DFT results

formula; space group; case; theory; remark; result
Ag3HgF7; Cm; -; r²SCAN; -; "distance to the convex hull 45 meV/atom; E_coh 2.72 eV/atom; theoretical density 6.53 g/cm3; SOC-corrected formation energy -1.334 eV/atom"
La2SbAs; P4/mmm, no. 123; -; DFT-LDA; -; atomic volume 30 Å³ per atom
tin germanide (SnGe3); P-4m2, no. 115; dilute Pd impurity; r²SCAN; "it replaces Ge; with a chemical potential of 0.0 eV for the replaced atom"; solution energy relative to the elemental solute 0.30 eV
EuNH; Pnma, no. 62; -; r²SCAN; -; "saturation magnetization 2.12 T; Fermi-level spin polarization 84 %"
iridium germanide (IrGe4); P3121, no. 152; -; r²SCAN; -; "plasma frequency 2.04 eV; Fermi velocity vF (rms) 3.39 ×10⁵ m/s; bulk resistivity × electron mean free path 42.4 ×10⁻¹⁶ Ω m²; minimum plasma frequency 1.44 eV; largest principal value of ωp 2.90 eV; resistivity–mean free path product along the best axis 22.7 ×10⁻¹⁶ Ω m²"
intermetallic Pd3Zn3Al; R-3m, no. 166; -; r²SCAN; -; "palladium 4d density of states at the Fermi energy per eV per palladium atom 0.14; zinc 3d density of states at the Fermi energy per eV per zinc atom 0.005; aluminum 3p density of states at the Fermi energy per eV per aluminum atom 0.44"
beta-TaNO; P21/c, no. 14; Ta-site Pt, 1 in 8; HSE; -; substitution energy E_sub 9.0 eV
Ti4NbC3N2; R-3m, no. 166; spin-orbit: if heavy; linear response in r²SCAN; -; EPC constant λ 0.45